Calculations on C2N4O4S3 (C2/c) (at 3 GPa) with r2SCAN+D3(BJ) yield a longest S–X distance (X = first-shell neighbor) of 1.710 angstrom and a ΔV/V of -13.18 %.
With r2SCAN+D3(BJ), we obtain for C12H4I4O2S4 (P-1) a longest S–X distance (X = first-shell neighbor) of 1.731 angstrom.